When vacancy-ordered double perovskite Cs2PdBr6 (Fm-3m) is calculated with r²SCAN+rVV10, the cell volume is 1178 Å³, the number of atoms in the cell is 36 and the volume per atom is 32.73 Å³.
We ran PBEsol on Cs2K2Cd2Te3Se (C2) and found that its cell volume is 752.5 Å³ and its number of formula units Z is 2.
We ran r²SCAN+rVV10 on LuGaC (Cmcm) and found that its cell volume (Z = 4) is 178.1 Å³.
We ran SevenNet-l3i5 (machine-learned potential) on CePd2Si2 (I4/mmm) and found that its cell volume (Z = 2) is 177.7 Å³ and its volume per atom is 17.77 Å³.